DFT results

Within r2SCAN+rVV10, Ga2TaNb2S6 [R32, no. 155] is found to have a gallium 4s density of states at the Fermi energy per eV per gallium atom of 0.027, a gallium 4p density of states at the Fermi energy per eV per gallium atom of 0.049, a tantalum 5d density of states at the Fermi energy per eV per tantalum atom of 0.57, a niobium 4d density of states at the Fermi energy per eV per niobium atom of 0.74 and a sulfur 3p density of states at the Fermi energy per eV per sulfur atom of 0.069.